Simulation summary

With r²SCAN, we obtain for Y2AuAg in Amm2, #38 a lowest optical phonon frequency at Γ (imaginary shown as negative) of 79.13 cm^-1.

Calculations on Ga2Al2BAs5 in R3m, #160 (+1% (10-10) biaxial strain) with r²SCAN yield a lowest optical phonon frequency at Γ (imaginary shown as negative) of 48.01 cm^-1.